Simulation summary

| crystal | space group | system | theory | remark | result |
|---|---|---|---|---|---|
| monoclinic hafnium oxide | P2₁/c | In_Hf-S_O associate | r2SCAN meta-GGA | a level of In_Hf–S_O may be missing | E_bind (In_Hf′ + S_O•••• → (In_Hf–S_O)•••, positive if bound) 1.63 eV; E_bind (In_Hf′ + S_O•• → (In_Hf–S_O)•, positive if bound) 0.95 eV; E_bind (In_Hf′ + S_O× → (In_Hf–S_O)′, positive if bound) 0.64 eV |
| α-gallium nitride | - | B_Ga-In_Ga associate | HSE06 hybrid DFT | - | E_bind (B_Ga• + In_Ga× → (B_Ga–In_Ga)•, positive if bound) 0.23 eV; E_bind (B_Ga× + In_Ga× → (B_Ga–In_Ga)×, positive if bound) 0.15 eV |
| baddeleyite (zirconia) | - | Hf_Zr-Fᵢ associate | HSE06 hybrid DFT | Hf_Zr–F_i can rearrange into a lower defect; the host may rearrange around F_i(0); F_i can rearrange into a lower defect | E_bind (neutral pair from neutral constituents, positive if bound) -0.12 eV |
| wurtzite BeO | P63mc | Li on Be's site next to a vacancy of Be | r2SCAN meta-GGA | Li_Be–v_Be(+1) can rearrange into a lower defect; Li_Be–v_Be can rearrange into a lower defect | E_bind (Li_Be× + Va_Be• → (Li_Be–Va_Be)•, positive if bound) 0.18 eV |
| cubic gallium arsenide | - | B_Ga-Te_As associate | HSE06 hybrid DFT | - | E_bind (B_Ga× + Te_As• → (B_Ga–Te_As)•, positive if bound) 0.01 eV |
| 2H-WSe2 | P63/mmc | Ta on W's site next to a vacancy of Se | HSE06 hybrid DFT | - | E_bind (Ta_W′ + Va_Se× → (Ta_W–Va_Se)′, positive if bound) 0.09 eV |
| α-quartz silica | - | C_Si-Va_O associate | r2SCAN meta-GGA | - | E_bind (C_Si× + Va_O′ → (C_Si–Va_O)′, positive if bound) 1.92 eV |
| 4H-silicon carbide | - | B_Si-S_C associate | HSE06 hybrid DFT | - | E_bind (B_Si′ + S_C•• → (B_Si–S_C)•, positive if bound) 2.20 eV; E_bind (B_Si′ + S_C• → (B_Si–S_C)×, positive if bound) 1.72 eV |